DFT results

Task: estimate the r²SCAN+rVV10 result for Cs2CuVS4 (space group Fddd, no. 70).
Answer: magnetic moment per formula unit 0.00 μB

Q: What does DFT (r2SCAN) give for ScTaRe2 (space group Fm-3m, no. 225)?
A: The magnetic moment per formula unit is 0.00 μB.

Q: What does DFT (r2SCAN) give for AgSn3 (space group Pmmm, no. 47)?
A: The magnetic moment per formula unit is 0.00 μB.

Q: What does vdW-DF3-opt2 give for cubic V3Si?
A: The magnetic moment per formula unit is 0.00 μB.

Task: estimate the r²SCAN+rVV10 result for IrV2O7 (space group Pa-3, no. 205).
Answer: magnetic moment per formula unit 1.0 μB

Q: What does DFT-PBEsol give for Tc3MnRu3B3 (space group P63mc)?
A: The magnetic moment per formula unit is 0.00 μB.

Task: estimate the DFT (r2SCAN) result for AlTa3N4 (space group Pm-3m, no. 221).
Answer: magnetic moment per formula unit 0.00 μB

Q: What does DFT-PBEsol give for ZnCdMn4S8 (space group F-43m, no. 216) (remark: another spin order may be lower)?
A: The magnetic moment per formula unit is 8.20 μB.